Calculated properties

At the r²SCAN+U level, cubic Mn₂Cs₃O₅ in I2₁3 shows a magnetic moment of 0.70 Bohr magnetons per atom. At the DFT (r2SCAN) level, monoclinic V₃ZnCu₂O₈ in C2/m shows a magnetic moment of 0.08 Bohr magnetons per atom. At the r²SCAN+rVV10 level, SnPO3 in P-3 shows a magnetic moment of 0.00 Bohr magnetons per atom. According to r²SCAN+rVV10, orthorhombic Cu₂BiTlO₄ in Imm2 has a magnetic moment of 0.00 Bohr magnetons per atom. At the r²SCAN+rVV10 level, orthorhombic BeMgTe₂ in Pna2₁ shows a magnetic moment of 0.00 Bohr magnetons per atom. At the DFT (r2SCAN) level, orthorhombic GaLa₂Ge₂ in Immm shows a magnetic moment of 0.07 Bohr magnetons per atom. At the DFT (LDA) level, tetragonal AlCo₂Nb in P4/mmm (fixed NbRu₂Al cell) shows a magnetic moment of 0.39 Bohr magnetons per atom. Experiment gives unstrained AlCo2Nb (L2_1, Fm-3m) a saturation moment per atom of 0.338 μB. According to DFT (r2SCAN), ScVB4 in Cmmm has a magnetic moment of 0.00 Bohr magnetons per atom. According to r²SCAN+rVV10, Rb4PtZnO2 in C2/m has a magnetic moment of 0.00 Bohr magnetons per atom. At the r²SCAN+rVV10 level, rhombohedral In₂TeBr in R3̄m shows a magnetic moment of 0.00 Bohr magnetons per atom. At the DFT (r2SCAN) level, tetragonal In₂CdZr in I4/mmm shows a magnetic moment of 0.00 Bohr magnetons per atom. At the r²SCAN+rVV10 level, monoclinic ordered Sr₀.₅Ca₀.₅Cu₂S₂ in P2/m shows a magnetic moment of 0.00 Bohr magnetons per atom. According to DFT (r2SCAN), monoclinic IrPt₂KS₆ in C2/m has a magnetic moment of 0.00 Bohr magnetons per atom. At the DFT (r2SCAN) level, orthorhombic BeNi₄B₄ in Immm shows a magnetic moment of 0.00 Bohr magnetons per atom. At the vdW-DF-cx level, Al2O2ClF in P21/m shows a magnetic moment of 0.00 Bohr magnetons per atom. At the DFT (r2SCAN) level, LiLuF4 in I41/amd shows a magnetic moment of 0.00 Bohr magnetons per atom. According to DFT (r2SCAN), tetragonal GaY₄Ge₂ in I4̄2d (remark: the magnetic order is undecided) has a magnetic moment of 0.05 Bohr magnetons per atom. According to r²SCAN+rVV10, Y2Re2I in P63/mmc has a magnetic moment of 0.00 Bohr magnetons per atom. According to DFT (r2SCAN), rhombohedral Y₄SrBa₂O₉ in R3c has a magnetic moment of 0.00 Bohr magnetons per atom. At the hybrid DFT (HSE06) level, tetragonal ordered KMg₀.₅Zn₀.₅F₃ in P4/mmm shows a magnetic moment of 0.00 Bohr magnetons per atom. At the DFT (r2SCAN) level, antiperovskite SnSc₃C shows a magnetic moment of 0.00 Bohr magnetons per atom. According to DFT (r2SCAN), orthorhombic ScMn₂NaO₆ in Pmc2₁ has a magnetic moment of 0.00 Bohr magnetons per atom. According to DFT (PBE), orthorhombic InPd₂ in Pnma has a magnetic moment of 0.00 Bohr magnetons per atom. At the DFT (r2SCAN) level, tetragonal Ir₄Fe in I4/mmm shows a magnetic moment of 0.00 Bohr magnetons per atom.